1. Pb3(CO3)2(OH)2 [C2]: r²SCAN+rVV10 conventional cell volume (30 atoms) 365.4 Å³
2. BaMgIn$_{2}$Al [I-4m2, tetragonal]: r²SCAN conventional cell volume (Z = 2) 279.2 Å³, volume per atom 27.92 Å³
3. Na$_{2}$NiO$_{2}$ [I4/mmm, tetragonal]: MACE-MPA-0 (machine-learned potential) (remark: not the ground state) conventional cell volume (10 atoms) 146.4 Å³
4. TaNb$_{6}$Sn [Pm-3, cubic]: r²SCAN conventional cell volume 147.8 Å³, number of formula units Z 1
5. ThNCl (thorium nitride chloride) [P4/nmm, tetragonal]: PBEsol conventional cell volume (6 atoms) 112.7 Å³, volume per atom 18.79 Å³
6. CoNiAs [Pnma, orthorhombic]: r²SCAN+rVV10 conventional cell volume (12 atoms) 142.3 Å³
7. 4Hc-TaSe2 [P63mc]: optB86b-vdW conventional cell volume (12 atoms) 262.8 Å³
8. AlB3N4 [Pmm2]: LDA conventional cell volume 77.28 Å³, number of atoms in the cell 8
9. Mg$_{2}$Pd$_{5}$Ag$_{3}$Au$_{2}$ [Cm, monoclinic]: r²SCAN conventional cell volume 386.8 Å³, number of formula units Z 2, volume per atom 16.12 Å³
10. Sr$_{2}$AuCrO$_{4}$ [P4/mmm, tetragonal]: PET-OMat-S (machine-learned potential) (remark: not the ground state) conventional cell volume 120.5 Å³, number of formula units Z 1, volume per atom 15.07 Å³
11. ZrMoPt$_{4}$ [Pmmm, orthorhombic]: PBEsol conventional cell volume (6 atoms) 94.25 Å³
12. Co$_{6}$Zn$_{3}$Si$_{2}$Ge [Cmmm, orthorhombic]: OFR2 conventional cell volume 263.6 Å³, number of atoms in the cell 24
13. Hf$_{3}$SeS [Cmcm, orthorhombic]: HSE06 conventional cell volume (20 atoms) 416.7 Å³
14. α-tin monoselenide [Pnma, orthorhombic]: rev-vdW-DF2 conventional cell volume 218.8 Å³, number of atoms in the cell 8
15. MgCdZn$_{2}$Te$_{4}$ [Cm, monoclinic]: PBEsol conventional cell volume (16 atoms) 489.0 Å³
16. Ba$_{2}$CdAs$_{2}$ [Cmc2$_{1}$, orthorhombic]: r²SCAN conventional cell volume 657.6 Å³, number of formula units Z 4
17. Ta4V2C3N3 [P-62m]: PBEsol conventional cell volume 122.7 Å³, number of formula units Z 1, volume per atom 10.23 Å³
18. Tl$_{2}$CrFCl$_{3}$ [Immm, orthorhombic]: PBEsol conventional cell volume 328.6 Å³, number of formula units Z 2
19. AlCl₂Pd₃Zr₂ [I-4m2]: PBE+D3(BJ) conventional cell volume (16 atoms) 318.6 Å³
20. Ta$_{4}$Ga$_{3}$Al [Pmm2, orthorhombic]: r²SCAN conventional cell volume (8 atoms) 129.9 Å³
21. TaCu$_{2}$ [Immm, orthorhombic]: PET-OMAD-S (machine-learned potential) conventional cell volume 80.82 Å³, number of atoms in the cell 6, volume per atom 13.47 Å³
22. Ta6FeGa2 [P-62m]: r²SCAN conventional cell volume (Z = 1) 148.1 Å³, volume per atom 16.45 Å³
23. Ga$_{2}$Se$_{3}$ (digallium triselenide) [I4$_{1}$md, tetragonal]: r²SCAN conventional cell volume (Z = 4) 563.2 Å³
24. Sc$_{2}$O$_{2}$S (scandium oxysulfide) [P-3m1, trigonal]: LDA conventional cell volume 64.15 Å³, number of atoms in the cell 5